Calculated properties

| formula | symmetry | method | result |
|---|---|---|---|
| Pd-Au compound Pd3Au | R-3m | PBEsol | volume of the unit cell (hexagonal axes) 181.6 Å³; number of formula units Z 3 |
| Ba3MgO4 (barium magnesium oxide) | Pm-3m | r2SCAN | volume of the unit cell 153.7 Å³; number of formula units Z 1; volume per atom 19.21 Å³ |
| La-Mg-Ni-Ga compound LaMgNi2Ga2 | C2/m | PBEsol | volume of the unit cell 210.8 Å³; number of formula units Z 2 |
| Al2GeO6H2 | C2/c | r2SCAN | volume of the unit cell 391.6 Å³; number of atoms in the cell 44 |